Calculated properties

| Crystal | Symmetry | Functional | Spectral reflectance R(λ) at 450 nm [%] | Spectral reflectance R(λ) at 550 nm [%] | Spectral reflectance R(λ) at 633 nm [%] | Spectral reflectance R(λ) at 650 nm [%] |
|---|---|---|---|---|---|---|
| Au6 Sc1 Y1 | Pmm2, orthorhombic | r2SCAN meta-GGA | 43 | 53 | 60 | 61 |
| SrCuZnAl | R3m | r2SCAN meta-GGA | 44 | 51 | 57 | 60 |
| Ca1 Nb1 Ru2 | P4/mmm, tetragonal | r2SCAN meta-GGA | 47 | 56 | 53 | 53 |
| Ni2 S3 | R-3c, rhombohedral | r2SCAN meta-GGA | 56 | 56 | 52 | 52 |
| Bi2 Ga2 In7 | C2/m, monoclinic | r2SCAN meta-GGA | 84 | 84 | 84 | 84 |
| Au6 In1 Zn1 | Fmmm, orthorhombic | r2SCAN meta-GGA | 51 | 78 | 83 | 84 |
| Ag1 Cd1 Sb1 | F-43m, cubic | r²SCAN+rVV10 | 65 | 66 | 52 | 51 |
| RhCuGa4 | I41/amd | r2SCAN meta-GGA | 56 | 56 | 70 | 73 |